With r2SCAN, we obtain for tetragonal LiCaPdF₆ (P4₂nm) an electron mass m* in the basal (ab) plane of 3.6 m_0.

With r²SCAN+rVV10, we obtain for Fm-3m Ca(111) on Fm-3m Cu(111) a work of separation of 2.32 J/m², a minimum distance across the interface d_min of 2.71 angstrom and a work function difference (Ca minus Cu) of -1.74 eV.

With r2SCAN, we obtain for hexagonal Ba₅Y₂Al₂ZrO₁₃ (P6₃/mmc) (remark: has imaginary modes; without LO-TO splitting) a top zone-centre optical mode of 1019 cm^-1.

With HSE06, we obtain for Ca2MgAu6 (P-3m1) a calculated band-gap energy of 0.00 eV.

Calculations on monoclinic CaIn₄ (C2/m) with r2SCAN yield an average net Bader charge per Ca atom of 1.38 e and an average net Bader charge per In atom of -0.34 e.

With r²SCAN+rVV10, we obtain for monoclinic Rb₂SrCl₆ (C2/m) a formation energy per atom of -2.01 eV/atom.

Calculations on orthorhombic YRh₆Zn₅ (Immm) with r2SCAN yield an Y-4d N(E_F) per eV per Y atom of 0.21, a Rh-4d N(E_F) per eV per Rh atom of 0.61 and a Zn-3d N(E_F) per eV per Zn atom of 0.017.

Calculations on cubic Rb₂UHfO₆ (Fm3̄m) with HSE06 yield a calculated minimum direct energy gap of 3.73 eV, a calculated E_g^SOC of 3.41 eV and a calculated E_g^dir (with SOC) of 3.47 eV.

Calculations on CuAgGa (P4/nmm) with r2SCAN yield a 4p orbital population per Ga atom (occupied states) of 2.6 and a centre of gravity of the occupied Ga 4p states with respect to the Fermi energy of -4.13 eV.

With r²SCAN+rVV10, we obtain for orthorhombic Ag(HF₂)₂ (Fddd) a V_zz(Ag) of -16.5 ×10²¹ V/m², an Ag quadrupolar asymmetry parameter η_Q of 0.27, a V_zz(H) of 1.10 ×10²¹ V/m², a H quadrupolar asymmetry parameter η_Q of 0.12, a magnitude of the H quadrupole coupling constant of 0.076 MHz and a max. NQR freq. (H) of 0.059 MHz.

Calculations on amorphous Al₂O₃ covered by Ti₃Cd with r2SCAN (remark: a learned potential made the glass; this method failed a lab check: effective work function on HfO₂) yield an effective work function of 3.74 eV.

Calculations on the (11-1) surface of ErNi2B2 (C2/c) (ending in Er over Ni) with r2SCAN yield a Δz of surface Er (positive away from the slab center) of -0.15 angstrom.

Calculations on monoclinic Hf₆Al₃CN₂ (C2/m) with PET-OMat-S (machine-learned potential) yield a bulk modulus of 138 GPa.

With r2SCAN, we obtain for Ta2Al3 (C2/m) a σ_abs/V for a small spherical nanoparticle in water at λ = 400–700 nm of 12 μm²/μm³ and a σ_abs/V for a small spherical nanoparticle in water at λ = 700–1350 nm of 4.3 μm²/μm³.

With r²SCAN+D4, we obtain for orthorhombic tungsten telluride a volume per atom of 26.6 Å3/atom.

With r2SCAN, we obtain for monoclinic CrAs₂ (chromium diarsenide) (C2/m) a Drude plasma frequency of 2.70 eV, a Fermi velocity v_F (rms) of 3.69 ×10⁵ m/s, a ρ_0λ product of 26.5 ×10⁻¹⁶ Ω m², a lowest plasma frequency ω_p of 1.66 eV, an ω_p,max of 3.64 eV and a figure of merit ρλ along the optimal transport axis of 14.5 ×10⁻¹⁶ Ω m².